First-principles data

PBEsol run on LaMo6Se6S2 (space group R-3, rhombohedral) finished: unit-cell volume (hexagonal axes, Z = 3) = 888.8 Å³, volume per atom = 19.75 Å³
PBEsol run on FeB3 (space group P21/m, monoclinic) finished: unit-cell volume = 57.04 Å³, number of formula units Z = 2
r2SCAN run on HfNb7Si8O32 (space group I-42m, tetragonal) finished: unit-cell volume (Z = 2) = 1026 Å³
PW91 run on A15 V3Si (space group Pm-3n) finished: unit-cell volume = 103.7 Å³, number of formula units Z = 2
PBEsol run on ZrNbV2N4 (space group P4/mmm, tetragonal) finished: unit-cell volume (Z = 1) = 79.94 Å³
PBE+U run on GdIr2B2 (space group Fddd, orthorhombic) finished: unit-cell volume = 597.2 Å³, number of atoms in the cell = 40
r2SCAN run on Y2BiO2 (space group I4/mmm, tetragonal) finished: unit-cell volume (Z = 2) = 201.9 Å³
HSE06 run on CaLaSe2 (space group P4/mmm, tetragonal) finished: unit-cell volume = 109.1 Å³, number of formula units Z = 1
MACE-MPA-0 (machine-learned potential) run on MnCoNi2Al4 (space group P4/mmm) finished: unit-cell volume = 96.64 Å³, number of atoms in the cell = 8, volume per atom = 12.08 Å³
r2SCAN run on Sn2SSe (space group Pmm2) finished: unit-cell volume (4 atoms) = 106.4 Å³
SevenNet-l3i5 (machine-learned potential) run on MgHg2O3 (space group Pmm2, orthorhombic) finished: unit-cell volume (Z = 2) = 195.0 Å³
LDA run on SbSeCl (space group P3m1, trigonal) finished: unit-cell volume (Z = 1) = 78.50 Å³
PBEsol run on Sr3La3P3TeSe2 (space group Cm, monoclinic) finished: unit-cell volume = 703.1 Å³, number of formula units Z = 2
optB88-vdW run on SnGe2N4 (space group I-42d, tetragonal) finished: unit-cell volume = 360.4 Å³, number of atoms in the cell = 28
MACE-MPA-0 (machine-learned potential) run on Pt3Zn5 (space group Pmm2) finished: unit-cell volume (Z = 1) = 117.9 Å³, volume per atom = 14.74 Å³
r2SCAN run on Ag2BiO4 (space group I41/a) finished: unit-cell volume = 372.1 Å³, number of formula units Z = 4, volume per atom = 13.29 Å³
r2SCAN+U run on chromium potassium sulfate (space group P-3, trigonal) finished: unit-cell volume = 158.2 Å³, number of formula units Z = 1
rVV10 run on manganese(II) chloride (space group C2/m, monoclinic) finished: unit-cell volume (6 atoms) = 136.1 Å³
PBEsol run on V2Cr2GaSe8 (space group Imm2, orthorhombic) finished: unit-cell volume = 503.4 Å³, number of formula units Z = 2
r2SCAN run on Ac3GaO6 (space group P21/c, monoclinic) finished: unit-cell volume (20 atoms) = 315.4 Å³, volume per atom = 15.77 Å³
r2SCAN+rVV10 run on TiSn2Si3O12 (space group P2, monoclinic) finished: unit-cell volume (18 atoms) = 258.1 Å³
r2SCAN run on WCr2B4 (space group Immm) finished: unit-cell volume = 122.1 Å³, number of atoms in the cell = 14
rigid-ion Morse (force field) run on MgZrSi2O7 (space group C2, monoclinic) finished: unit-cell volume (22 atoms) = 260.7 Å³, volume per atom = 11.85 Å³
optB88-vdW run on ordered Ga0.5In0.5N (space group P3m1, trigonal) finished: unit-cell volume (4 atoms) = 56.33 Å³